Calculated properties

rev-vdW-DF2 run on MgYScIn in F-43m finished: unit-cell volume = 390.3 Å³, number of atoms in the cell = 16, volume per atom = 24.39 Å³
r2SCAN+D4 run on half-Heusler ScRhTe finished: volume of the unit cell (Z = 4) = 244.7 Å³